Calculated properties

According to r2SCAN meta-GGA, CrSi2Ti2 (P4/mbm, tetragonal) has a field gradient Vzz (Ti) of 1.49 ×10²¹ V/m², a field gradient's asymmetry (Ti) of 0.24, a quadrupole coupling size (Ti) of 8.92 MHz, a highest NQR line (Ti) of 1.90 MHz, a field gradient Vzz (Cr) of 2.52 ×10²¹ V/m² and a field gradient's asymmetry (Cr) of 0.00.
According to r2SCAN meta-GGA, Zn6VO4(PO4)3 (P1) has a field gradient Vzz (V) of 3.00 ×10²¹ V/m², a field gradient's asymmetry (V) of 0.80, a quadrupole coupling size (V) of 3.77 MHz and a highest NQR line (V) of 0.753 MHz.
At the r2SCAN+rVV10 level, Sr2Sn2Bi (Cmmm) shows a field gradient Vzz (Sr) of -2.63 ×10²¹ V/m², a field gradient's asymmetry (Sr) of 0.76, a quadrupole coupling size (Sr) of 19.4 MHz, a highest NQR line (Sr) of 3.08 MHz, a field gradient Vzz (Sn) of -15.1 ×10²¹ V/m² and a field gradient's asymmetry (Sn) of 0.21.
At the r2SCAN+rVV10 level, BaS2Sn (Pmc21, orthorhombic) shows a field gradient Vzz (Ba) of 5.44 ×10²¹ V/m², a field gradient's asymmetry (Ba) of 0.90, a quadrupole coupling size (Ba) of 31.1 MHz, a highest NQR line (Ba) of 17.5 MHz, a field gradient Vzz (Sn) of -22.5 ×10²¹ V/m² and a field gradient's asymmetry (Sn) of 0.16.
According to r2SCAN+rVV10, C14H10Br2CoN2S2 (P2/c) has a field gradient Vzz (Br) of 19.4 ×10²¹ V/m², a field gradient's asymmetry (Br) of 0.09, a quadrupole coupling size (Br) of 145 MHz and a highest NQR line (Br) of 72.5 MHz.
At the r2SCAN+U level, AcMnAsO6 (P312) shows a field gradient Vzz (As) of 0.50 ×10²¹ V/m², a field gradient's asymmetry (As) of 0.08, a quadrupole coupling size (As) of 3.76 MHz, a highest NQR line (As) of 1.88 MHz, a field gradient Vzz (O) of -8.22 ×10²¹ V/m² and a field gradient's asymmetry (O) of 0.98.
According to r2SCAN+U, CdCrF6K (P-31c, trigonal) has a field gradient Vzz (Cr) of 0.33 ×10²¹ V/m², a field gradient's asymmetry (Cr) of 0.00, a quadrupole coupling size (Cr) of 1.21 MHz, a highest NQR line (Cr) of 0.607 MHz, a field gradient Vzz (F) of 6.96 ×10²¹ V/m² and a field gradient's asymmetry (F) of 0.87.
At the r2SCAN meta-GGA level, Ga3PdPtRhSc3 (P-6, hexagonal) shows a field gradient Vzz (Pd) of 16.1 ×10²¹ V/m², a field gradient's asymmetry (Pd) of 0.00, a quadrupole coupling size (Pd) of 257 MHz, a highest NQR line (Pd) of 77.2 MHz, a field gradient Vzz (Ga) of 4.73 ×10²¹ V/m² and a field gradient's asymmetry (Ga) of 0.15.
At the r2SCAN+rVV10 level, TlGdMnSe3 (Cmcm) shows a field gradient Vzz (Tl) of 3.51 ×10²¹ V/m², a field gradient's asymmetry (Tl) of 0.33, a field gradient Vzz (Gd) of 6.95 ×10²¹ V/m², a field gradient's asymmetry (Gd) of 0.37, a quadrupole coupling size (Gd) of 213 MHz and a highest NQR line (Gd) of 109 MHz.
At the r2SCAN meta-GGA level, BaNOY (Pca21, orthorhombic) shows a field gradient Vzz (Ba) of -6.27 ×10²¹ V/m², a field gradient's asymmetry (Ba) of 0.84, a quadrupole coupling size (Ba) of 35.8 MHz, a highest NQR line (Ba) of 19.9 MHz, a field gradient Vzz (Y) of 5.82 ×10²¹ V/m² and a field gradient's asymmetry (Y) of 0.83.
At the r2SCAN meta-GGA level, O7P2Se (Pa-3, cubic) shows a field gradient Vzz (P) of 4.84 ×10²¹ V/m², a field gradient's asymmetry (P) of 0.00, a field gradient Vzz (Se) of 6.21 ×10²¹ V/m² and a field gradient's asymmetry (Se) of 0.00.
According to r2SCAN+rVV10, Cd4MnTe5 (I-4, tetragonal) has a field gradient Vzz (Cd) of -0.44 ×10²¹ V/m², a field gradient's asymmetry (Cd) of 0.98, a field gradient Vzz (Mn) of 0.086 ×10²¹ V/m², a field gradient's asymmetry (Mn) of 0.00, a quadrupole coupling size (Mn) of 0.689 MHz and a highest NQR line (Mn) of 0.207 MHz.
According to r2SCAN meta-GGA, Ag9BaPd3 (C2/m, monoclinic) has a field gradient Vzz (Ba) of -1.90 ×10²¹ V/m², a field gradient's asymmetry (Ba) of 0.75, a quadrupole coupling size (Ba) of 10.8 MHz and a highest NQR line (Ba) of 5.90 MHz.
At the r2SCAN+rVV10 level, Cs2CaCd2Se4 (C2/m) shows a field gradient Vzz (Cs) of -4.25 ×10²¹ V/m², a field gradient's asymmetry (Cs) of 0.22, a quadrupole coupling size (Cs) of 0.352 MHz, a highest NQR line (Cs) of 0.075 MHz, a field gradient Vzz (Ca) of 3.28 ×10²¹ V/m² and a field gradient's asymmetry (Ca) of 0.22.
According to r2SCAN meta-GGA, UIr3 (Pm-3m) has a field gradient Vzz (U) of 0.00 ×10²¹ V/m².
At the r2SCAN+U level, calcium copper oxychloride (Ca2CuO2Cl2) (I4/mmm, tetragonal) shows a field gradient Vzz (Cl) of -0.46 ×10²¹ V/m², a field gradient's asymmetry (Cl) of 0.00, a quadrupole coupling size (Cl) of 0.903 MHz and a highest NQR line (Cl) of 0.452 MHz.
According to r2SCAN meta-GGA, U2PtC2 (I4/mmm) has a field gradient Vzz (C) of 0.56 ×10²¹ V/m² and a field gradient's asymmetry (C) of 0.00.
According to r2SCAN meta-GGA, BIrLaN (P4/nmm, tetragonal) has a field gradient Vzz (La) of -10.4 ×10²¹ V/m², a field gradient's asymmetry (La) of 0.00, a quadrupole coupling size (La) of 52.0 MHz, a highest NQR line (La) of 11.1 MHz and a field gradient's asymmetry (B) of 0.00.
According to r2SCAN+rVV10, Ba5Bi2 (C2/c, monoclinic) has a field gradient Vzz (Bi) of 15.8 ×10²¹ V/m², a field gradient's asymmetry (Bi) of 0.85, a quadrupole coupling size (Bi) of 161 MHz and a highest NQR line (Bi) of 25.2 MHz.
At the r2SCAN meta-GGA level, Au2RuZr (P4/mmm, tetragonal) shows a field gradient Vzz (Zr) of 1.59 ×10²¹ V/m², a field gradient's asymmetry (Zr) of 0.00, a quadrupole coupling size (Zr) of 6.75 MHz, a highest NQR line (Zr) of 2.02 MHz, a field gradient Vzz (Ru) of -7.15 ×10²¹ V/m² and a field gradient's asymmetry (Ru) of 0.00.
According to r2SCAN meta-GGA, Ca3Si4Zn4 (Immm, orthorhombic) has a field gradient Vzz (Zn) of -2.47 ×10²¹ V/m², a field gradient's asymmetry (Zn) of 0.89, a quadrupole coupling size (Zn) of 7.29 MHz and a highest NQR line (Zn) of 1.96 MHz.
At the r2SCAN meta-GGA level, Ac2MgS6Ti (C2/m, monoclinic) shows a field gradient Vzz (Ti) of -0.46 ×10²¹ V/m², a field gradient's asymmetry (Ti) of 0.47, a quadrupole coupling size (Ti) of 2.76 MHz and a highest NQR line (Ti) of 0.578 MHz.
According to r2SCAN+rVV10, BaBr6In2 (R3, rhombohedral) has a field gradient Vzz (Ba) of 4.45 ×10²¹ V/m², a field gradient's asymmetry (Ba) of 0.00, a quadrupole coupling size (Ba) of 25.4 MHz and a highest NQR line (Ba) of 12.7 MHz.
According to r2SCAN+rVV10, SO2Cl2 (Fdd2) has a field gradient Vzz (S) of -7.11 ×10²¹ V/m², a field gradient's asymmetry (S) of 0.43, a quadrupole coupling size (S) of 11.9 MHz, a highest NQR line (S) of 6.15 MHz, a field gradient Vzz (Cl) of 37.9 ×10²¹ V/m² and a field gradient's asymmetry (Cl) of 0.08.